Within r²SCAN+D4, ordered Ge0.5Si0.5S2 (I-4) is found to have a volume of the conventional unit cell (12 atoms) of 271.6 Å³.
Within N12, HfN6Ti2Zr3 (P-3m1) is found to have a volume of the conventional unit cell of 129.5 Å³ and a number of atoms in the cell of 12.
Hg3S2Se (P6_3mc) was studied in HSE, where its volume of the conventional unit cell equals 326.4 Å³ and its number of atoms in the cell equals 12.
CrB-type CuZr was studied in GGA-PBEsol, where its volume of the conventional unit cell equals 135.3 Å³, its number of formula units Z equals 4 and its volume per atom equals 16.91 Å³.
Within MACE-MPA-0 (machine-learned potential), Al4MnRh2 (P4/mmm) is found to have a volume of the conventional unit cell of 103.0 Å³, a number of atoms in the cell of 7 and a volume per atom of 14.72 Å³.
Hg8S6TeSe (Cm) was studied in HISS, where its volume of the conventional unit cell equals 858.9 Å³ and its number of formula units Z equals 2.
PbS3SeSn2Zn (Cm) was studied in PBEsol0+SOC, where its volume of the conventional unit cell (Z = 2) equals 397.9 Å³.
Au5CuSn6 (P-3m1) was studied in r²SCAN, where its volume of the conventional unit cell (12 atoms) equals 266.3 Å³.
Co2Hf2InIr2Zn (P-4m2) was studied in DFT-LDA (remark: doubtful: it relaxed to a cell whose proportions differ from the given one's by over 8%), where its volume of the conventional unit cell (Z = 1) equals 116.8 Å³.
SrSnMoO6 (P312) was studied in PET-OMat-S (machine-learned potential), where its volume of the conventional unit cell equals 134.8 Å³ and its number of formula units Z equals 1.
Within r²SCAN+rVV10, Ba3O4Sn2Te3 (R3m) is found to have a volume of the conventional unit cell (hexagonal axes, Z = 3) of 988.6 Å³ and a volume per atom of 27.46 Å³.
Within DFT-LDA, O3Sn2 (R-3) (remark: doubtful: it relaxed to a cell whose proportions differ from the given one's by over 8%) is found to have a volume of the conventional unit cell (hexagonal axes, Z = 6) of 482.9 Å³ and a volume per atom of 16.10 Å³.
Within r²SCAN+rVV10, CaMg3Sr2 (P4/mmm) is found to have a volume of the conventional unit cell (6 atoms) of 208.2 Å³ and a volume per atom of 34.69 Å³.
Within DFT-LDA, AsPbSbZn (I2_12_12_1) is found to have a volume of the conventional unit cell (Z = 4) of 458.9 Å³.
antifluorite Mg2Pb was studied in vdW-DF2, where its volume of the conventional unit cell equals 355.7 Å³ and its number of atoms in the cell equals 12.
Within PET-OMat-S (machine-learned potential), VBC (P-6m2) is found to have a volume of the conventional unit cell of 23.20 Å³ and a number of atoms in the cell of 3.
BiIn2Sb (P-4m2) was studied in PET-OMAD-S (machine-learned potential), where its volume of the conventional unit cell (4 atoms) equals 144.9 Å³ and its volume per atom equals 36.22 Å³.
Within vdW-DF3-opt1, AuTi2V (P4_2/mmc) is found to have a volume of the conventional unit cell (Z = 2) of 122.6 Å³.
Within r²SCAN, Pb3S2Se4Zn3 (P-3m1) is found to have a volume of the conventional unit cell of 274.8 Å³ and a number of atoms in the cell of 12.
N4SiWZn (P4_122) was studied in r²SCAN, where its volume of the conventional unit cell equals 285.3 Å³, its number of formula units Z equals 4 and its volume per atom equals 10.19 Å³.
Within GGA-PBEsol, H2INaS (Pmma) is found to have a volume of the conventional unit cell (10 atoms) of 234.3 Å³.
Within optB88-vdW, Se2Zr (R-3m) is found to have a volume of the conventional unit cell (hexagonal axes) of 238.8 Å³ and a number of formula units Z of 3.
As2Co3Zn3 (Pmm2) was studied in GGA-PBEsol, where its volume of the conventional unit cell (Z = 1) equals 108.2 Å³ and its volume per atom equals 13.53 Å³.
Cl4NiPd (P2_1/m) was studied in r²SCAN+U+rVV10, where its volume of the conventional unit cell equals 251.2 Å³ and its number of atoms in the cell equals 12.